[r2SCAN+U] CaCoF4 (space group P2/c, No. 13): unit cell volume = 149.9 Å³, number of formula units Z = 2
[r2SCAN meta-GGA] Y5Sc4Pt4 (space group I4/m, No. 87): unit cell volume (26 atoms) = 605.0 Å³, volume per atom = 23.27 Å³
[r2SCAN meta-GGA] LaAuZn (space group P-6m2, No. 187): unit cell volume = 70.12 Å³, number of formula units Z = 1
[r2SCAN meta-GGA] Co8Pt16BP3 (space group P4mm, No. 99): unit cell volume = 395.6 Å³, number of formula units Z = 1
[rev-vdW-DF2] As2OS2 (space group C2/m, No. 12): unit cell volume = 379.0 Å³, number of formula units Z = 4
[r2SCAN+rVV10] Mg2Al2S5 (space group P-3m1, No. 164): unit cell volume (9 atoms) = 177.8 Å³
[r2SCAN meta-GGA] EuBi2O4Br (space group P4/mmm, No. 123): unit cell volume = 142.2 Å³, number of atoms in the cell = 8, volume per atom = 17.78 Å³
[r2SCAN meta-GGA] CaS2 (space group I4/mcm, No. 140): unit cell volume (12 atoms) = 251.5 Å³
[r2SCAN meta-GGA] ThIn (space group Pbcm): unit cell volume = 708.2 Å³, number of atoms in the cell = 24
[PET-OMAD-S (machine-learned potential)] galena (PbS) (space group Fm-3m, No. 225): unit cell volume (8 atoms) = 205.9 Å³, volume per atom = 25.74 Å³
[GGA-PBEsol] ordered Hf0.5Ti0.5O2 (space group C2/m, No. 12): unit cell volume = 299.9 Å³, number of atoms in the cell = 24
[SG4] TaCu3Zn2 (space group P4/mmm, No. 123): unit cell volume = 78.76 Å³, number of formula units Z = 1